Calculated properties

compound & space group & functional & result & measured \\
\hline
rhombohedral KTlSr2Cl6 & R3, no. 146 & r²SCAN+rVV10 & energy above hull 63 meV/atom; cohesive energy 3.91 eV/atom; density 3.21 g/cm³; formation energy with spin-orbit coupling -2.389 eV/atom & - \\
KPu2Br6 & P-31m & r²SCAN+rVV10 & energy above hull 24 meV/atom; cohesive energy 3.84 eV/atom; density 4.97 g/cm³ & - \\
TlIn2NpCl6 & C2/m & r²SCAN+rVV10 & energy above hull 94 meV/atom; cohesive energy 3.62 eV/atom; density 4.44 g/cm³; formation energy with spin-orbit coupling -1.528 eV/atom & - \\
monoclinic In2Te2S & C2/m, no. 12 & r²SCAN+rVV10 & energy above hull 65 meV/atom; cohesive energy 3.15 eV/atom; density 4.94 g/cm³; formation energy with spin-orbit coupling -0.469 eV/atom & - \\
CuAu-ordered CuAlSe2 & P-4m2, no. 115 & r²SCAN+rVV10 & energy above hull 100 meV/atom; cohesive energy 3.96 eV/atom; density 4.85 g/cm³ & CuAlSe2 (chalcopyrite, I-42d): density 4.7 g/cm³ \\
orthorhombic Li4Ba2SrAs4 & Immm, no. 71 & DFT-r2SCAN & energy above hull 2 meV/atom; cohesive energy 3.27 eV/atom; density 4.49 g/cm³ & - \\
tetragonal Cs2LiAgF4 & I-4, no. 82 & DFT-r2SCAN & energy above hull 73 meV/atom; cohesive energy 3.62 eV/atom; density 4.89 g/cm³ & - \\
trigonal ordered Na1.5Li0.5ZnH4 & P-3m1, no. 164 & DFT-r2SCAN & energy above hull 3 meV/atom; cohesive energy 2.13 eV/atom; density 2.24 g/cm³ & - \\
Cs2YGaBr6 & P21/c & r²SCAN+rVV10 & energy above hull 53 meV/atom; cohesive energy 3.61 eV/atom; density 4.04 g/cm³ & - \\
trigonal TlCuSnCl6 & P-31c, no. 163 & r²SCAN+rVV10 & energy above hull 63 meV/atom; cohesive energy 3.05 eV/atom; density 3.99 g/cm³; formation energy with spin-orbit coupling -1.047 eV/atom & - \\
MgCo2Mn4O12 & C2 & r²SCAN+U+rVV10 & energy above hull 87 meV/atom; density 4.71 g/cm³ & - \\
orthorhombic ordered Hg0.25Zn0.75S & Pmn21, no. 31 & DFT-r2SCAN & energy above hull 16 meV/atom; cohesive energy 2.87 eV/atom; density 5.19 g/cm³; formation energy with spin-orbit coupling -0.784 eV/atom & - \\
C7H8CdN4O5S & P21 & r²SCAN+rVV10 & energy above hull 221 meV/atom; cohesive energy 4.70 eV/atom; density 2.38 g/cm³ & - \\
monoclinic MnScCl5 & C2/c, no. 15 & r²SCAN+U+rVV10 & energy above hull 92 meV/atom; density 2.49 g/cm³ & - \\
cubic Na6PdCl8 & Fm-3m, no. 225 & DFT-r2SCAN & energy above hull 15 meV/atom; cohesive energy 3.19 eV/atom; density 2.53 g/cm³ & - \\
orthorhombic (ClO2)GeF5 & C2221, no. 20 & r²SCAN+rVV10 & energy above hull 0.0 meV/atom; cohesive energy 3.33 eV/atom; density 3.30 g/cm³ & - \\
Na4LiFeF8 & Cmmm & r²SCAN+U & energy above hull 43 meV/atom; density 2.72 g/cm³ & - \\
monoclinic HgIn4Br4 & C2/m, no. 12 & r²SCAN+rVV10 & energy above hull 84 meV/atom; cohesive energy 2.49 eV/atom; density 5.37 g/cm³; formation energy with spin-orbit coupling -0.562 eV/atom & - \\
FrTl2Cl3 & I4/mmm & r²SCAN+rVV10 & energy above hull 72 meV/atom; density 5.61 g/cm³; formation energy with spin-orbit coupling -1.434 eV/atom & - \\
monoclinic LiFeF4 & C2/c, no. 15 & r²SCAN+U & energy above hull 15 meV/atom; density 2.85 g/cm³ & - \\
orthorhombic LiSCN & Pnma, no. 62 & DFT-r2SCAN & energy above hull 122 meV/atom; cohesive energy 4.68 eV/atom; density 1.79 g/cm³ & - \\
monoclinic C5H6FN3O3 & P21/m, no. 11 & r²SCAN+rVV10 & energy above hull 162 meV/atom; cohesive energy 4.83 eV/atom; density 1.75 g/cm³ & - \\
triclinic C12H12ClCuN5O6 & P-1, no. 2 & r²SCAN+rVV10 & energy above hull 429 meV/atom; cohesive energy 4.69 eV/atom; density 1.95 g/cm³ & - \\
Ba3TeS2 & P-3m1 & r²SCAN+rVV10 & energy above hull 27 meV/atom; cohesive energy 4.87 eV/atom; density 4.66 g/cm³; formation energy with spin-orbit coupling -2.308 eV/atom & - \\